Calculated properties

NdMnAsO (#129) / DFT-r2SCAN / ab-plane effective electron mass 2.7 m_0 / m$_e$* along c 9.2 m_0
GdRhIn2 (Cmcm) / DFT-r2SCAN / crystal density 9.30 g/cm3 / ΔE vs. competing phases -19 meV per atom / energy of cohesion 4.27 eV atom⁻¹ / electronic density of states at the Fermi level N(E$_F$) 0.49 per eV per atom
BaSrPtSi (R3m) / DFT (LDA) / average volume per atom 32 Å^3/atom
Y$_2$Ni$_4$Ga$_3$Si (#115) / DFT-r2SCAN / electric field gradient V$_{zz}$ at Y 2.56 ×10²¹ V/m² / EFG asymmetry parameter η at the Y site 0.36 / electric field gradient V$_{zz}$ at Si -2.00 ×10²¹ V/m² / EFG asymmetry parameter η at the Si site 0.00
In$_3$GaAlP$_5$ (#8) / DFT-PBEsol / formation energy from the elements -0.3 eV atom⁻¹
AgVO$_3$·H$_2$O (#62), F substituting for O, site 4c at 0.45 0.25 0.84, in the growth that favours it most / r2SCAN+rVV10 with HSE06 band edges (remark: further charges may be stable) / formation energy (charge +1, Fermi level at VBM) -1.06 eV / formation energy (charge 0, Fermi level at VBM) 0.41 eV
ordered In$_{0.8}$Al$_{0.2}$As (#8) / vdW-DF2 / theoretical bandgap 0.0 eV
Zn$_x$Sn$_{1-x}$O (x = 0.867) (#186), disordered solid solution / DFT-r2SCAN (remark: The cell didn't keep the structure that is given, since its atoms moved up to 1.2 Å from their sites, so its values are those of a distorted form) / mean Zn–O bond distance in the given structure 2.00 Å / mean Sn–O bond distance in the given structure 2.32 Å
VPd$_3$S (#9), double counting: fixed, bands: pbesol, kelvin: 600 / PBEsol+DMFT at 600 K with a fixed double counting / magnetic-ion share of the DMFT DOS at the gap edge where that share is smaller (0 if gapless or if a wide band sets the gap) 0.00 %
C16H14CdO7 (P-1) / r2SCAN+rVV10 / effective mass of electrons 7.60 m_0
shimazakiite-4O (dicalcium diborate) / DFT-r2SCAN / theoretical bandgap 5.4 eV
(110)-oriented LiBa$_2$RuO$_6$ surface (#225), 8.5 Å film / r2SCAN+D3(BJ)-ATM / theoretical bandgap 0.0 eV
V$_5$Zn$_2$Ga$_2$ (#12) / DFT-r2SCAN / maximum spin moment within an atomic sphere 1.40 μB
MgIrZnSi (#187) / DFT-r2SCAN / imaginary part of the dielectric constant due to interband transitions at 0.5 eV 6.4 / imaginary part of the dielectric constant due to interband transitions at 0.75 eV 9.5 / imaginary part of the dielectric constant due to interband transitions at 1 eV 6.0 / imaginary part of the dielectric constant due to interband transitions at 1.25 eV 6.8 / imaginary part of the dielectric constant due to interband transitions at 1.5 eV 15 / imaginary part of the dielectric constant due to interband transitions at 2 eV 12
NdRh3B2 (P6/mmm, no. 191) / DFT-r2SCAN / stiffness coefficient c$_{11}$ 387 GPa / stiffness coefficient c$_{12}$ 109 GPa / stiffness coefficient c$_{13}$ 180 GPa / stiffness coefficient c$_{33}$ 251 GPa / stiffness coefficient c$_{44}$ 103 GPa
SrZr$_4$(AsO$_4$)$_6$ (#148), Nd substituting for Sr / r2SCAN with HSE06 band edges (remark: 4f levels left out) / (1+/1-) thermodynamic transition level above the valence band edge 3.98 eV / (1+/1-) thermodynamic transition level below the conduction band edge 2.43 eV
CoNiGa2 (Fm-3m) / r2SCAN+rVV10 / site magnetic moment (max.) 1.16 μB / magnetization 0.34 T / abs(P(E$_F$)) 24 % / energy change from FM to the most stable non-FM ordering 38 meV per magnetic atom
Co$_2$Be (#139) / DFT-r2SCAN / formation energy from the elements -0.1 eV atom⁻¹
Sr2Ti2As2OF2 (I4/mmm), (103) surface, ending in TiO over As, from the bulk band edges / DFT-r2SCAN / E$_{vac}$ − E$_{VBM}$ 3.1 eV
YCo$_2$RuGa$_4$ (#166) / DFT-r2SCAN / first-neighbor distance r(Co–Ga) 2.45 Å / first-neighbor distance r(Ru–Ga) 2.52 Å / first-neighbor distance r(Y–Ga) 2.97 Å
Ta4WGeB2 (I4/mcm) / DFT-r2SCAN / absorptive part ε$_2$ of the interband dielectric function averaged from 800 to 2500 nm 39
Ta$_2$NbO$_7$F (#65), n-type conduction / r2SCAN + spin-orbit coupling / Seebeck coefficient (1e+18 cm⁻³ doping, 300 K) -458 uV/K / Seebeck coefficient (1e+19 cm⁻³ doping, 300 K) -268 uV/K / Seebeck coefficient (1e+20 cm⁻³ doping, 300 K) -129 uV/K / Seebeck coefficient (1e+21 cm⁻³ doping, 300 K) -32 uV/K
Ti4PdAu (P4/mmm) / HISS / theoretical bandgap 0.0 eV
Tl$_2$ReBr$_2$F$_4$ (#12) / r2SCAN+rVV10 / effective mass of electrons 7.30 m_0
ordered Hg$_{0.5}$Zn$_{0.5}$Te (#115), p-type carriers / HSE06 + spin-orbit coupling / (S²σ/τ)_max at room temperature subject to abs(S) ≥ 100 μV/K 4.6 ×10¹⁰ W/(m K² s)
Ag$_5$Pt$_4$Ni (#47) / EAM (force field) (remark: without LO-TO splitting) / highest phonon wavenumber at q = 0 (without LO–TO splitting) 206 cm⁻¹
Mg$_2$Zn$_3$Ga (#69) / DFT-r2SCAN / crystal density 5.13 g/cm3
PdPt$_6$Cu (#225) / DFT-r2SCAN / K$_0$ 250 GPa
TiTa$_2$Nb$_5$ (#139) / DFT-r2SCAN / R at λ = 450 nm 51 % / R at λ = 550 nm 47 % / R at λ = 633 nm 53 % / R at λ = 650 nm 56 %
Ag$_2$CuSbS$_4$ (#121) / DFT-HSE06 / formation energy from the elements -0.2 eV atom⁻¹
Y$_2$PtAl$_3$ (#166) / BEEF-vdW / average volume per atom 20 Å^3/atom
YAsTe (#62) / r2SCAN+rVV10 / ratio of bulk modulus to shear modulus 1.55 / longitudinal speed of sound 4.33 km s⁻¹ / v$_t$ 2.55 km s⁻¹ / v$_m$ 2.83 km s⁻¹ / T$_{Debye}$ 287 K / minimum lattice thermal conductivity 0.61 W/mK